Simulation summary

According to r²SCAN, intermetallic Zr₂Pt in Immm, #71 has a unit cell volume of 119.6 Å³, a number of atoms in the cell of 6 and a volume per atom of 19.94 Å³. At the r2SCAN+U level, zinc manganese oxide (ZnMnO₂) in Pmn2₁, #31 shows a volume of the unit cell of 100.5 Å³ and a number of atoms in the cell of 8. At the r²SCAN level, AuRhGeSe4 in Imma shows a conventional cell volume (Z = 4) of 607.4 Å³. According to r²SCAN, osmium ruthenium phosphide (OsRuP₄) in P2/m, #10 has a unit cell volume (Z = 1) of 88.13 Å³. According to r²SCAN, silver copper fluoride (Ag₃CuF₅) in P4/mbm, #127 has a cell volume V of 244.4 Å³ and a number of formula units Z of 2. At the PET-OMat-S (machine-learned potential) level, intermetallic Fe₅Co₃Mn₂ in P4/mmm, #123 shows a cell volume (10 atoms) of 113.3 Å³. At the r²SCAN level, distrontium rhodate in I4/mmm, #139 shows a unit cell volume (14 atoms) of 191.1 Å³. At the PET-OMATPES (a learned potential that was trained on r2SCAN), at its own relaxed structure and not DFT's level, Mg3Sb2 in P-3m1 shows a conventional cell volume of 131.1 Å³, a number of formula units Z of 1 and a volume per atom of 26.21 Å³.